Calculated properties

Q: What does DFT (r2SCAN) give for beta-KBiP₂Se₆?
A: The total spin moment per formula unit is 0.00 μB.

Q: What does DFT (r2SCAN) give for rhenium trioxide (No. 63)?
A: The total spin moment per formula unit is 0.00 μB.

Q: What does DFT (r2SCAN) give for Mg₅Si (No. 164)?
A: The total spin moment per formula unit is 0.00 μB.

Q: What does revPBE give for FeCo₉ (No. 187) (remark: another spin order may be lower)?
A: The total spin moment per formula unit is 17.03 μB.

Task: estimate the DFT-PBEsol result for Cr₃AgSe₈ (No. 12) (remark: another spin order may be lower).
Answer: total spin moment per formula unit 3.37 μB

Q: What does r²SCAN+rVV10 give for Ba₆Pd₂Cu (No. 12)?
A: The total spin moment per formula unit is 0.60 μB.

Q: What does DFT (r2SCAN) give for TiNi₂Rh (No. 123)?
A: The total spin moment per formula unit is 0.7 μB.

Task: estimate the DFT (r2SCAN) result for TaNb₂Al (No. 131).
Answer: total spin moment per formula unit 0.00 μB

Q: What does r²SCAN+rVV10 give for TlVO₂F₂ (No. 11)?
A: The total spin moment per formula unit is 0.00 μB.

Task: estimate the DFT (r2SCAN) result for Ti₂Ta₃Al₂C₃ (No. 166).
Answer: total spin moment per formula unit 0.00 μB

Task: estimate the r²SCAN+rVV10 result for Mg₂Fe₅Cu₂CdAl₆ (No. 123).
Answer: total spin moment per formula unit 0.00 μB

Task: estimate the DFT (r2SCAN) result for MgZr2Nb (P4/mmm).
Answer: total spin moment per formula unit 0.00 μB

Q: What does DFT (r2SCAN) give for VSn4 (Im-3m)?
A: The total spin moment per formula unit is 0.00 μB.

Task: estimate the r²SCAN+rVV10 result for K₄TlPu₃Se₈ (No. 166).
Answer: total spin moment per formula unit 14.35 μB

Task: estimate the r²SCAN+rVV10 result for Li₂AlCl₅ (No. 4).
Answer: total spin moment per formula unit 0.00 μB

Task: estimate the DFT-PBEsol result for scandium niobate (No. 109).
Answer: total spin moment per formula unit 0.00 μB